DFT results

When Al2ZrHf3 (Fmm2) is calculated with r2SCAN, the average partial charge on hafnium by Bader partitioning is 0.59 e, the average partial charge on zirconium by Bader partitioning is 0.89 e and the average partial charge on aluminum by Bader partitioning is -1.33 e.